DFT results

MgAl₂Si₆O₁₆ in P1 by r²SCAN => electron mass 30° off the [11̄0] direction 0.54 mₑ, electron mass 20° off the [111] direction 0.56 mₑ, electron mass 18° off the [011̄] direction 0.58 mₑ
Sc₅GeS₅ in C2/m, (100) surface plane, 11.0 Å thick film by PBEsol => γ_surf 1.61 J m⁻²